formula & symmetry & theory & result \\
\hline
AuCuSb & #216 & r²SCAN & conventional cell volume 245.3 Å³; number of atoms in the cell 12 \\
LiCrIrO$_{4}$ & #95 & PBE+U & cell volume (28 atoms) 300.4 Å³; volume per atom 10.73 Å³ \\
LiThZn$_{2}$Si$_{2}$ & #164 & PBE & unit-cell volume (6 atoms) 107.3 Å³ \\
SmSBr & P21/c & r2SCAN+rVV10 & cell volume 323.6 Å³; number of formula units Z 4 \\